Simulation summary

| formula | system | functional | remark | relative energy when substituting for Si in the bulk-like region of Si (main interface site = 0) [eV] | energy change on moving the solute from the main interface site to a substitutional site in the 6th Si atomic layer [eV] | energy difference ΔE (substitutional site in the 3rd Si atomic plane minus main interfacial site) [eV] | dopant energy on the Si lattice site in the second Si atomic layer from the interface, relative to the primary interface site [eV] | substitutional impurity energy in the first atomic plane of silicon, referenced to the principal interfacial site [eV] | relative energy E_rel at the silicon site in the 1st atomic plane of NiSi₂ (main interface site taken as zero) [eV] |
|---|---|---|---|---|---|---|---|---|---|
| interfacial arsenic impurity on silicon lattice sites, epitaxial NiSi₂(111) on Si(111), type A | 1.95×10¹⁴ cm⁻² | DFT-r2SCAN | an idealized interface; this method failed its lab check | 0.43 | 0.37 | 0.25 | 0.00 | 0.00 | 0.18 |